Computed values

triclinic GaFe₄Mn in P-1, No. 2, (0 1 -1) surface plane / r2SCAN / surface energy γ 1.91 J/m2
hexagonal Ba₃Ti₃O₁₂B₂ in P-62m, No. 189, mobile holes (h⁺) / HSE06+SOC (remark: The holes are so heavy that they may hop rather than move in bands, which the calculation assumes) / Seebeck coefficient α for a doping density of 1e+18/cm³ at 900 K 842 uV/K / Seebeck coefficient α for a doping density of 1e+19/cm³ at 900 K 644 uV/K / Seebeck coefficient α for a doping density of 1e+20/cm³ at 900 K 445 uV/K / Seebeck coefficient α for a doping density of 1e+21/cm³ at 900 K 246 uV/K
cubic Co₄HfY in F-43m, No. 216, La_Y, 1 out of 4 / r2SCAN / spin polarization ratio near the Fermi energy -36.27 %
BiPO4 in P21/m, electrons / HSE06+SOC / Seebeck coefficient α for a doping density of 1e+18/cm³ at 900 K -793 uV/K / Seebeck coefficient α for a doping density of 1e+19/cm³ at 900 K -594 uV/K / Seebeck coefficient α for a doping density of 1e+20/cm³ at 900 K -396 uV/K / Seebeck coefficient α for a doping density of 1e+21/cm³ at 900 K -200 uV/K
SrMgPd2Ga2 in P-3m1 / r2SCAN / spectral width of the hyperbolic regime 0.36 eV / mean interband ε″ (800–2500 nm) 23
cubic AlLiK₂F₆ / r2SCAN / shear modulus 32 GPa / modulus of elasticity 80 GPa
monoclinic In₄Pt₂Pd₃ in C2/m, No. 12 / r2SCAN / computed band-gap energy 0.00 eV
monoclinic ZnMg₂S₃ in Cc, No. 9, Li_Zn / r2SCAN with HSE06 band edges (remark: further charges may be stable) / unpaired electron number in the q = 0 state 1 / unpaired electron number in the q = -1 state 0.00